| formula | space group | method | result |
|---|---|---|---|
| CaIn12Sn6 | R-3, No. 148 | r2SCAN | N(E_F) with SOC 0.46 per eV per atom |
| La3CoPt | P21/c, No. 14 | r2SCAN | N(E_F) with SOC 0.74 per eV per atom; binding energy per atom relative to free atoms (SOC included) 4.74 eV atom⁻¹ |
| Zr3CoIr | C2/m, No. 12 | r2SCAN | N(E_F) with SOC 0.88 per eV per atom; binding energy per atom relative to free atoms (SOC included) 6.00 eV atom⁻¹ |
| KNa2OsO5 | Immm, No. 71 | r2SCAN | N(E_F) with SOC 0.19 per eV per atom; binding energy per atom relative to free atoms (SOC included) 4.31 eV atom⁻¹ |
| Sb2SiTe4 | R-3m | r²SCAN+rVV10 | N(E_F) with SOC 0.003 per eV per atom |
| CeNpAsO | P21, No. 4 | r²SCAN+rVV10 | N(E_F) with SOC 0.73 per eV per atom |
| MgIr2Ge2 | P4/nmm, No. 129 | r2SCAN | N(E_F) with SOC 0.30 per eV per atom |
| Cs4Au3Tl | Pmm2, No. 25 | r2SCAN | N(E_F) with SOC 0.30 per eV per atom |
| HfTiMnCo | F-43m, No. 216 | r2SCAN | N(E_F) with SOC 0.33 per eV per atom; binding energy per atom relative to free atoms (SOC included) 4.84 eV atom⁻¹ |
| Ba7Pt5 | C2/m | r2SCAN | N(E_F) with SOC 0.49 per eV per atom |
| Hf3Ru4In | R-3m, No. 166 | r2SCAN | N(E_F) with SOC 0.47 per eV per atom |
| UFeGa | P-62m, No. 189 | r2SCAN | N(E_F) with SOC 1.19 per eV per atom |
| Ba2Pd3InSn4 | P-4m2, No. 115 | r2SCAN | N(E_F) with SOC 0.43 per eV per atom |
| Ag2Au4Ga | Cmmm | r2SCAN | N(E_F) with SOC 0.28 per eV per atom |
| UNiRuPt | Pmmm, No. 47 | r2SCAN | N(E_F) with SOC 0.40 per eV per atom |
| Ti10CoSb5 | I422 | r2SCAN | N(E_F) with SOC 0.76 per eV per atom |
| Ta4Mo3Pt | Pmmm, No. 47 | r2SCAN | N(E_F) with SOC 0.49 per eV per atom |
| ScHf2Ti3 | P-62m, No. 189 | r2SCAN | N(E_F) with SOC 0.67 per eV per atom; binding energy per atom relative to free atoms (SOC included) 4.93 eV atom⁻¹ |
| Ti3Ir2Pt | Cmmm | r2SCAN | N(E_F) with SOC 0.81 per eV per atom; binding energy per atom relative to free atoms (SOC included) 6.24 eV atom⁻¹ |
| RhIr2Pd | R-3m, No. 166 | r2SCAN | N(E_F) with SOC 1.24 per eV per atom |
| LaZn2Sb2 | P-3m1, No. 164 | r²SCAN+rVV10 | N(E_F) with SOC 0.34 per eV per atom |
| Cu2Te | C2/m, No. 12 | r²SCAN+rVV10 | N(E_F) with SOC 0.23 per eV per atom |
| TaCuGa | I4/mmm, No. 139 | r2SCAN | N(E_F) with SOC 0.38 per eV per atom |
| Ba2Au3 | R-3m | r2SCAN | N(E_F) with SOC 0.55 per eV per atom |
| LiCuNpO4 | Imma | r2SCAN | N(E_F) with SOC 0.14 per eV per atom |
| EuPt2 | Fd-3m | r2SCAN | N(E_F) with SOC 1.24 per eV per atom |
| Na6HgF12 | R-3 | r2SCAN | N(E_F) with SOC 0.49 per eV per atom |
| V2WIr3 | P4/mmm | r2SCAN | N(E_F) with SOC 0.88 per eV per atom; binding energy per atom relative to free atoms (SOC included) 6.46 eV atom⁻¹ |
| NaOs2O2Br6 | Immm, No. 71 | r²SCAN+rVV10 | N(E_F) with SOC 0.52 per eV per atom |